crystal, symmetry, theory, result
HfVS4, P-3m1, rMS-RPBEl, DOS near E_F (about ±0.4 eV) 0.369 states/eV per atom; spin polarization around the Fermi energy 85.89 %; maximum atom-resolved spin moment 1.309 μB
In5NAs4, Imm2, vdW-DF-C09, DOS near E_F (about ±0.4 eV) 0.065 states/eV per atom